Calculated properties

1. SrIn2 (No. 191): PBEsol (remark: doubtful: it relaxed to a cell whose proportions differ from the given one's by over 8%) unit cell volume (3 atoms) 87.39 Å³
2. Cu2Al2SeS3 (No. 5): PBEsol unit cell volume 300.7 Å³, number of formula units Z 2
3. RbSc4S6 (P2/m): r2SCAN unit cell volume (Z = 1) 263.1 Å³, volume per atom 23.92 Å³
4. tetragonal CaC2: PBEsol volume of the conventional unit cell 92.34 Å³, number of atoms in the cell 6